Computed values

Ti2Li intermetallic (I4/mmm) | PBEsol | phonon-limited basal-plane resistivity at 300 K 26.81 μΩ-cm | 300 K lattice-scattering resistivity along c 26.25 μΩ-cm | λe-ph 0.301 | mean free path le of conduction electrons at 300 K 6.581 nm